Calculated properties

compound	space group	method	E_above_hull [meV atom⁻¹]	volumetric mass density [g/cc]	experiment
MnUO4	Cmmm	r2SCAN+U	17	7.53	MnUO4 (Imma): density = 7.54 g/cm³ (X-ray density)